formula; space group; method; remark; energy required to liberate one H2 molecule [eV per molecule]
LiCaNiH6; F-43m; r2SCAN meta-GGA; the crystal is unstable; -0.46